crystal & symmetry & theory & remark & result & experimental value \\
\hline
half-Heusler ErNiBi & F-43m & HSE & 4f levels left out & calculated minimum direct band gap 1.17 eV; bandgap calculated with spin–orbit coupling (SOC) 0.23 eV & - \\
CuSbSe2 & Cm & HSE & - & calculated minimum direct band gap 0.94 eV; bandgap calculated with spin–orbit coupling (SOC) 0.06 eV; calculated smallest direct gap including spin–orbit coupling (SOC) 0.87 eV & CuSbSe2 (phase not stated): band gap = 1.1 eV (direct, p-type) \\
CaPbCdF₆ & P4/nmm, no. 129 & r2SCAN+rVV10 & - & calculated minimum direct band gap 3.54 eV & - \\
PtGeF6 & Fm-3m & HSE & - & calculated minimum direct band gap 3.27 eV & - \\